Computed values

Formula, Space group, Method, Result
Nb3Ba2KO9, P-3m1, DFT (r2SCAN), unit cell volume 201.8 Å³; number of formula units Z 1
K2Pb2S3, C2/m, r2SCAN+rVV10, unit cell volume (14 atoms) 430.3 Å³
Co2PdPt, P4/mmm, MACE-MPA-0 (machine-learned potential), unit cell volume (Z = 1) 53.85 Å³
InAl4SbAs4, R3m, vdW-DF3-opt1, "unit cell volume (hexagonal axes, 30 atoms) 758.2 Å³; volume per atom 25.27 Å³"
Mg3CaCsP3, Pmm2, HSEsol, unit cell volume 213.3 Å³; number of formula units Z 1; volume per atom 26.66 Å³
Sn3O, R-3c, DFT-PBE, "unit cell volume (hexagonal axes, Z = 6) 547.4 Å³"
Zr2HfN3, P21/m, HSEsol, unit cell volume (Z = 2) 138.7 Å³; volume per atom 11.56 Å³
SnFe5, Cmmm, DFT-PBEsol, unit cell volume 149.0 Å³; number of atoms in the cell 12; volume per atom 12.42 Å³
TiCrO3, P-1, r2SCAN+U+rVV10, unit cell volume 102.2 Å³; number of formula units Z 2
BaTiB2O6, R-3m, DFT (r2SCAN), unit cell volume (hexagonal axes) 358.5 Å³; number of formula units Z 3
PbCsCO3F, P-6m2, hybrid DFT (HSE06), unit cell volume 128.3 Å³; number of atoms in the cell 7; volume per atom 18.32 Å³
ScAuSr2O4, Pbcn, DFT (r2SCAN), unit cell volume 531.2 Å³; number of formula units Z 4; volume per atom 16.60 Å³
Ti4Fe11O20, C2/c, r2SCAN+U, unit cell volume 1555 Å³; number of formula units Z 4
FePt3Ni8, P2/m, EAM (force field), unit cell volume 137.9 Å³; number of formula units Z 1; volume per atom 11.49 Å³
Al2Rh3Mo, P4/mmm, HSE12s, unit cell volume 79.90 Å³; number of formula units Z 1
Ba3Rh3In2, Pnma, DFT (r2SCAN), unit cell volume 918.1 Å³; number of atoms in the cell 32